First-principles data

Calculations on zinc-blende AlP (F-43m) with SCAN yield a unit cell volume of 163.4 Å³ and a number of atoms in the cell of 8. With PBEsol, we obtain for orthorhombic Co2FeWP2 (Pmn2_1, No. 31) a unit cell volume of 135.0 Å³ and a number of formula units Z of 2.